r²SCAN+rVV10 run on cubic La6Sn2ON (space group Fm-3m) finished: interband part of Im ε(ω) at a photon energy of 3 eV = 12, interband part of Im ε(ω) at a photon energy of 5 eV = 7.1
r2SCAN meta-GGA run on TaPd5Pt6 (space group Immm) finished: interband part of Im ε(ω) at a photon energy of 0.5 eV = 142, interband part of Im ε(ω) at a photon energy of 0.75 eV = 90, interband part of Im ε(ω) at a photon energy of 1 eV = 60, interband part of Im ε(ω) at a photon energy of 1.25 eV = 44, interband part of Im ε(ω) at a photon energy of 1.5 eV = 34, interband part of Im ε(ω) at a photon energy of 2 eV = 26
r2SCAN meta-GGA run on orthorhombic Sc2InAl2 (space group Cmmm) finished: interband part of Im ε(ω) at a photon energy of 0.5 eV = 39, interband part of Im ε(ω) at a photon energy of 0.75 eV = 25, interband part of Im ε(ω) at a photon energy of 1 eV = 23, interband part of Im ε(ω) at a photon energy of 1.25 eV = 24, interband part of Im ε(ω) at a photon energy of 1.5 eV = 24, interband part of Im ε(ω) at a photon energy of 2 eV = 21
r²SCAN+rVV10 run on rhombohedral KEuS2 (space group R-3m) finished: interband part of Im ε(ω) at a photon energy of 3 eV = 0.65, interband part of Im ε(ω) at a photon energy of 5 eV = 3.3
r2SCAN meta-GGA run on LaCo2Ga (space group R-3m) finished: interband part of Im ε(ω) at a photon energy of 0.5 eV = 64, interband part of Im ε(ω) at a photon energy of 0.75 eV = 37, interband part of Im ε(ω) at a photon energy of 1 eV = 26, interband part of Im ε(ω) at a photon energy of 1.25 eV = 23, interband part of Im ε(ω) at a photon energy of 1.5 eV = 24, interband part of Im ε(ω) at a photon energy of 2 eV = 18
r2SCAN meta-GGA run on Mg2Pd5Bi (space group Pbam) finished: interband part of Im ε(ω) at a photon energy of 3 eV = 9.3, interband part of Im ε(ω) at a photon energy of 5 eV = 5.8
r2SCAN meta-GGA run on orthorhombic VCoB2 (space group Pnma) finished: interband part of Im ε(ω) at a photon energy of 0.5 eV = 88, interband part of Im ε(ω) at a photon energy of 0.75 eV = 71, interband part of Im ε(ω) at a photon energy of 1 eV = 57, interband part of Im ε(ω) at a photon energy of 1.25 eV = 39, interband part of Im ε(ω) at a photon energy of 1.5 eV = 30, interband part of Im ε(ω) at a photon energy of 2 eV = 21
r2SCAN meta-GGA run on tetragonal Rh2AuIn (space group P4/mmm) finished: interband part of Im ε(ω) at a photon energy of 3 eV = 12, interband part of Im ε(ω) at a photon energy of 5 eV = 6.2
r2SCAN meta-GGA run on HfNi3Ga2 (space group P63/mmc) finished: interband part of Im ε(ω) at a photon energy of 3 eV = 12, interband part of Im ε(ω) at a photon energy of 5 eV = 8.1
r2SCAN meta-GGA run on cubic Zr6GaBi (space group Pm-3) finished: interband part of Im ε(ω) at a photon energy of 0.5 eV = 107, interband part of Im ε(ω) at a photon energy of 0.75 eV = 55, interband part of Im ε(ω) at a photon energy of 1 eV = 43, interband part of Im ε(ω) at a photon energy of 1.25 eV = 33, interband part of Im ε(ω) at a photon energy of 1.5 eV = 25, interband part of Im ε(ω) at a photon energy of 2 eV = 21
r2SCAN meta-GGA run on Pd3Ag2Au (space group P21/m) finished: interband part of Im ε(ω) at a photon energy of 3 eV = 10, interband part of Im ε(ω) at a photon energy of 5 eV = 4.8
r2SCAN meta-GGA run on orthorhombic Ba2PtAuAl4 (space group Amm2) finished: interband part of Im ε(ω) at a photon energy of 3 eV = 8.2, interband part of Im ε(ω) at a photon energy of 5 eV = 5.9
r2SCAN meta-GGA run on monoclinic RhSnSb (space group P21/c) finished: interband part of Im ε(ω) at a photon energy of 3 eV = 24, interband part of Im ε(ω) at a photon energy of 5 eV = 9.8
r2SCAN meta-GGA run on tetragonal ScRu2Sn (space group P4/mmm) finished: interband part of Im ε(ω) at a photon energy of 3 eV = 13, interband part of Im ε(ω) at a photon energy of 5 eV = 13
r2SCAN meta-GGA run on Sr2Ag2Zn15 (space group R-3m) finished: interband part of Im ε(ω) at a photon energy of 3 eV = 11, interband part of Im ε(ω) at a photon energy of 5 eV = 3.9
r2SCAN meta-GGA run on cubic CaLaNi4 (space group F-43m) finished: interband part of Im ε(ω) at a photon energy of 0.5 eV = 36, interband part of Im ε(ω) at a photon energy of 0.75 eV = 43, interband part of Im ε(ω) at a photon energy of 1 eV = 68, interband part of Im ε(ω) at a photon energy of 1.25 eV = 42, interband part of Im ε(ω) at a photon energy of 1.5 eV = 29, interband part of Im ε(ω) at a photon energy of 2 eV = 18
r2SCAN meta-GGA run on cubic YAgAu2 (space group Fm-3m) finished: interband part of Im ε(ω) at a photon energy of 0.5 eV = 36, interband part of Im ε(ω) at a photon energy of 0.75 eV = 44, interband part of Im ε(ω) at a photon energy of 1 eV = 57, interband part of Im ε(ω) at a photon energy of 1.25 eV = 29, interband part of Im ε(ω) at a photon energy of 1.5 eV = 15, interband part of Im ε(ω) at a photon energy of 2 eV = 6.2
r2SCAN meta-GGA run on Sc6AsS4 (space group Cmcm) finished: interband part of Im ε(ω) at a photon energy of 3 eV = 3.7, interband part of Im ε(ω) at a photon energy of 5 eV = 6.2
r2SCAN meta-GGA run on orthorhombic Pd6GaAl5 (space group Immm) finished: interband part of Im ε(ω) at a photon energy of 3 eV = 7.7, interband part of Im ε(ω) at a photon energy of 5 eV = 5.2
r2SCAN meta-GGA run on Co2NiRh (space group I4/mmm) finished: interband part of Im ε(ω) at a photon energy of 3 eV = 15, interband part of Im ε(ω) at a photon energy of 5 eV = 5.2
r2SCAN meta-GGA run on tetragonal La5ZnGa4 (space group P4/mmm) finished: interband part of Im ε(ω) at a photon energy of 0.5 eV = 26, interband part of Im ε(ω) at a photon energy of 0.75 eV = 26, interband part of Im ε(ω) at a photon energy of 1 eV = 44, interband part of Im ε(ω) at a photon energy of 1.25 eV = 49, interband part of Im ε(ω) at a photon energy of 1.5 eV = 36, interband part of Im ε(ω) at a photon energy of 2 eV = 24
r2SCAN meta-GGA run on tetragonal Zr2NbFe5B2 (space group P4/mbm) finished: interband part of Im ε(ω) at a photon energy of 3 eV = 23, interband part of Im ε(ω) at a photon energy of 5 eV = 13
r2SCAN meta-GGA run on Sr2NiIn2 (space group C2/m) finished: interband part of Im ε(ω) at a photon energy of 0.5 eV = 67, interband part of Im ε(ω) at a photon energy of 0.75 eV = 40, interband part of Im ε(ω) at a photon energy of 1 eV = 24, interband part of Im ε(ω) at a photon energy of 1.25 eV = 18, interband part of Im ε(ω) at a photon energy of 1.5 eV = 19, interband part of Im ε(ω) at a photon energy of 2 eV = 12
r²SCAN+rVV10 run on rhombohedral AgTa4Te8 (space group R-3m) finished: interband part of Im ε(ω) at a photon energy of 3 eV = 7.4, interband part of Im ε(ω) at a photon energy of 5 eV = 10